Simulation summary

formula & symmetry & case & functional & remark & cleavage energy [J/m²] \\
\hline
BiSbSe$_{3}$ & R3m & free-standing 2D crystal, 2-layer slab & PET-OMat-S+D3(BJ) (machine-learned potential) & - & 0.37 \\
HfSnSe4 & C2/m & sheet, 1 layer & PBE+D3(BJ) & - & 0.37 \\
WSSe & R3m & free-standing 2D crystal, 1 monolayer & PBE+D3(BJ) & - & 0.59 \\
SnCuO$_{2}$ & P4mm & free-standing 2D crystal, 3-layer slab & PBE+D3(BJ) & - & 0.40 \\
HfSn3Se8 & P-3m1 & sheet, 3 layers & PBE+D3(BJ) & - & 0.39 \\
BiSnSbTe$_{4}$ & R3m & free-standing 2D crystal, 2-layer slab & LDA & - & 0.36 \\
BiSbSeTe2 & R3m & sheet, 2 layers & SevenNet-l3i5+D3(BJ) (machine-learned potential) & - & 0.42 \\
GaInSe$_{3}$ & R3m & free-standing 2D crystal, 2-layer slab & PBE+D4 & - & 0.43 \\
1T-titanium diselenide & - & free-standing 2D crystal, 1 monolayer & PBE+D3(BJ) & - & 0.57 \\
γ-gallium selenide & - & free-standing 2D crystal, 1 monolayer & rVV10 & - & 0.31 \\
SnGeSSe$_{3}$ & Pm & free-standing 2D crystal, 2-layer slab & r2SCAN+D3(BJ) & - & 0.32 \\
GaBiCS & R3m & free-standing 2D crystal, 2-layer slab & SevenNet-l3i5+D3(BJ) (machine-learned potential) & - & 0.37 \\
ReMoS$_{2}$Se$_{2}$ & Cm & free-standing 2D crystal, 1 monolayer & PBE+D3(BJ) & - & 0.62 \\
boron arsenide & P6$_{3}$/mmc & free-standing 2D crystal, 2-layer slab & rev-vdW-DF2 & - & 0.34 \\
alpha-PbO & P4/nmm & sheet, 4 layers & vdW-DF-C09 & - & 0.45 \\
antimony selenide & Pnma & free-standing 2D crystal, 2-layer slab & PET-OMat-S+D3(BJ) (machine-learned potential) & - & 0.53 \\
NbSSe & P6$_{3}$mc & free-standing 2D crystal, 1 monolayer & PBE+rVV10L & doubtful: it includes the strain energy of another functional's geometry & 0.28 \\
In$_{2}$TeSe & P3m1 & free-standing 2D crystal, 1 monolayer & r2SCAN+D3(BJ) & - & 0.25 \\
CdCl2-type cadmium bromide & - & free-standing 2D crystal, 1 monolayer & PBE+D3(BJ) & - & 0.20 \\
gallium(II) sulfide & R-3m & free-standing 2D crystal, 3-layer slab & PBE+D3(BJ) & - & 0.29 \\
MoWO$_{6}$ & Pm & free-standing 2D crystal, 1 monolayer & rVV10 & - & 0.45 \\
GeGa2Te4 & R3m & sheet, 1 layer & rev-vdW-DF2 & doubtful & 0.35 \\
2H-niobium disulfide & - & free-standing 2D crystal, 4-layer slab & PBE+D3(BJ) & - & 0.55 \\